Crystal, Space group, Case, Theory, Remark, Result
BaYPt2, P4/mmm, -, MS-PBEl, -, "near-Fermi-level density of states (DOS, window half-width ≈ 0.2 eV) 0.434 states/eV per atom; mean Fermi velocity ⟨vF⟩ 6.081 10⁵ m/s"
Ba6Bi2AsN, P21/c, -, HSE06, -, calculated smallest direct gap 1.12 eV; calculated band gap with SOC 1.02 eV; calculated lowest direct energy gap with spin–orbit effects 1.02 eV
ScGaS3, Cmc21, -, HSE06+D3, -, V/N 20 Å³ per atom
a-Si65C8N18O9 (2.671 g/cm3), -, -, r²SCAN+rVV10, a learned potential made the glass, Cahill-Watson-Pohl minimum thermal conductivity at room temperature 1.3 W/(m K); Cahill-Pohl minimum thermal conductivity at high temperature 1.7 W/(m K); longitudinal sound velocity 8.49 km s⁻¹; transverse sound speed cT 4.98 km s⁻¹
NbMo2, Cmcm, pressurized to 6 GPa, HISS+SOC, -, "near-Fermi-level density of states (DOS, window half-width ≈ 0.2 eV) 0.352 states/eV per atom"
BaCo4Sn6, I-42m, -, r2SCAN, -, shortest Co–Sn distance 2.53 Å; shortest Ba–Sn distance 3.36 Å
Sr4BiSbO, I4mm, mobile electrons, r²SCAN + spin-orbit coupling, -, maximum S²σ/τ at room temperature for abs(S) ≥ 100 μV/K 2.5 ×10¹⁰ W/(m K² s); maximum S²σ/τ at 600 K for abs(S) ≥ 100 μV/K 7.8 ×10¹⁰ W/(m K² s); maximum S²σ/τ at 900 K for abs(S) ≥ 100 μV/K 21 ×10¹⁰ W/(m K² s)
MoTe, P63/m, -, r2SCAN, -, bulk modulus B0 19 GPa
DyMoB4, Pbam, -, r²SCAN + spin-orbit coupling, "The undoped crystal's own electrons and holes change the coefficient by 10 μV/K or more up to 10¹⁸ per cm³ at 300 K, up to 10¹⁹ at 600 K and up to 10²⁰ at 900 K, and the second set's often at heavier doping and lower temperature too. Those values, of which some even have their sign reversed, hang on the gap, and on giving electrons and holes the same relaxation time. r2SCAN usually makes a gap too narrow. In the DFT code and without spin-orbit coupling, HSE06 gives these bands a gap of 0.49 eV", undoped electrical conductivity over relaxation time along the c axis at room temperature 0.029 ×10¹⁸ per Ω m s; undoped electrical conductivity over relaxation time along the c axis at 600 K 1.6 ×10¹⁸ per Ω m s; undoped electrical conductivity over relaxation time along the c axis at 900 K 7.0 ×10¹⁸ per Ω m s
C12H12Cl3N2Sb, P-1, -, r²SCAN+rVV10, -, calculated energy gap 2.9 eV
Zr3Rh2Si4, C2/m, -, r2SCAN, -, interband contribution to ε2 at 0.5 eV 62; interband contribution to ε2 at 0.75 eV 44; interband contribution to ε2 at 1 eV 31; interband contribution to ε2 at 1.25 eV 25; interband contribution to ε2 at 1.5 eV 26; interband contribution to ε2 at 2 eV 21
MnFe3Al4, P4/mmm, -, r2SCAN, -, Wulff shape elongation 1.1; Wulff shape flatness 1; ⟨γ⟩_Wulff 1.646 J m⁻²; ΔEf (5 nm particle) -0.082 eV/atom
beta-Si3N4, -, As in an interstitial position, r²SCAN with HSE06 band edges, further charges may be stable, E(3+/2+) - E_VBM 0.13 eV; E_CBM - E(3+/2+) 5.64 eV; E(2+/+) - E_VBM 1.78 eV; E_CBM - E(2+/+) 3.98 eV; E(+/0) - E_VBM 2.86 eV; E_CBM - E(+/0) 2.91 eV
LaNi2Au3, P6/mmm, -, r2SCAN, -, average partial charge on lanthanum by Bader partitioning 1.66 e; average partial charge on nickel by Bader partitioning 0.01 e; average partial charge on gold by Bader partitioning -0.56 e
La5Y3O12, I212121, -, r2SCAN, -, hole effective mass along the c axis 1.9 m_e; hole mass along the b-axis 2.8 m_e; hole mass along the a-axis 3.1 m_e
Sr2ScMoO6, P-1, -, r²SCAN+U, -, ΔEf -3.1 eV/atom
Ta5Co8, R-3m, -, r2SCAN, -, total magnetic moment per atom 0.0 Bohr magnetons per atom
MgTiIrGa, F-43m, calculated at 600 K, r2SCAN, -, frequency at 50% cumulative lattice thermal conductivity for 100 nm grains 79 1/cm; frequency at 90% cumulative lattice thermal conductivity for 100 nm grains 166 1/cm
Cs4CaNi3F12, R-3m, -, r²SCAN+U, -, "r.m.s. amplitude of thermal vibration of Cs along the c-axis at T = 298 K 0.125 Å; u_rms,⊥c(Cs, 298 K) 0.113 Å; r.m.s. amplitude of thermal vibration of Ca along the c-axis at T = 298 K 0.085 Å; u_rms,⊥c(Ca, 298 K) 0.086 Å; r.m.s. amplitude of thermal vibration of Ni along the c-axis at T = 298 K 0.080 Å; u_rms,⊥c(Ni, 298 K) 0.091 Å"
Sr2Mg3Pd2, C2/m, -, r2SCAN, -, relative increase in electrical resistivity with temperature at room temperature 0.35 % per K; ρ(77 K) 3.1 uOhm cm; 8 nm wire resistivity at room temperature along the best of three axes 31 uOhm cm; current-weighted electron mean free path at room temperature 11 nm; Drude scattering time τ at room temperature 16 fs; electron thermal conductivity ke at room temperature (WF law) 43 W/(m K)
Rb2NpPuO6, Fm-3m, -, r²SCAN+U, -, max. atomic-sphere spin moment ms 3.53 μ_B
YO(NO3), Aem2, -, r²SCAN+rVV10 shifted to the HSE06 gap, -, "photon energy at which the direct absorption coefficient reaches 1 μm⁻¹ 5.18 eV; calculated energy difference ΔE (absorption onset minus band gap) 0.53 eV; photon energy at which the direct absorption coefficient reaches 10 μm⁻¹ 5.62 eV; linear absorption coefficient (direct transitions, 589 nm) 0.00 per μm; theoretical maximum power conversion efficiency of a 0.5 μm thick solar cell from direct absorption 0.0 %"
CsNa2P, Pmmn, "neutral vacant P site, 32-atom supercell, referenced to the pure elements", LDA, doubtful: it includes the strain energy of another functional's geometry, energy of formation 2.6 eV
I4/mmm In(101) with a C2/m Pt3Si(11-1) overlayer, -, -, r²SCAN+rVV10, -, work of separation 2.65 J m⁻²; shortest interatomic distance across the interface 2.66 Å; V_CPD 1.26 eV